First-principles data

Q: What does r2SCAN+rVV10 give for trigonal magnesium aluminum antimonide MgAlSb [P3, #143]?
A: The cell volume is 1767 Å³ and the number of formula units Z is 24.

Task: estimate the HSE06 result for monoclinic AsCa2I2Mg2P [P2/m, #10].
Answer: cell volume (8 atoms) 225.3 Å³ and volume per atom 28.16 Å³

Task: estimate the PET-OMAD-S+D3(BJ) (machine-learned potential) result for tetragonal indium gallium aluminum antimonide In3GaAl2Sb6 [P-4m2, #115].
Answer: cell volume 366.1 Å³ and number of atoms in the cell 12

Task: estimate the HSE06 result for Ta2Nb3 [Fmmm].
Answer: cell volume (20 atoms) 359.1 Å³ and volume per atom 17.95 Å³

Task: estimate the BEEF-vdW result for tetragonal lead tin cadmium selenide PbSnCdSe3 [I4mm, #107].
Answer: cell volume (12 atoms) 340.7 Å³

Task: estimate the PBEsol result for hollandite TiO2 [I4/m].
Answer: cell volume 305.3 Å³ and number of atoms in the cell 24

Task: estimate the PBE result for rhombohedral BF4H3O [R3, #146].
Answer: cell volume (hexagonal axes) 368.8 Å³ and number of formula units Z 3

Task: estimate the LDA result for tetragonal palladium(II) oxide [P42/mmc, #131].
Answer: cell volume 47.94 Å³ and number of formula units Z 2

Q: What does SevenNet-0 (machine-learned potential) give for cubic calcium fluoride [Fm-3m, #225]?
A: The cell volume is 168.1 Å³ and the number of atoms in the cell is 12.

Q: What does r2SCAN+U+rVV10 give for monoclinic magnesium iron oxide Mg4FeO5 [C2/m, #12]?
A: The cell volume is 376.8 Å³ and the number of formula units Z is 4.

Task: estimate the r2SCAN result for cubic Ni-Ga compound Ni3Ga7 [Im-3m, #229].
Answer: cell volume (40 atoms) 584.4 Å³

Task: estimate the LDA result for tetragonal carbon tetrabromide [I-42m, #121].
Answer: cell volume (Z = 2) 261.2 Å³